DFT results

According to the relaxation of a second structure type (r2SCAN+rVV10), AgI [F-43m] has an Eg (DFT, rock-salt phase) of 1.08 eV.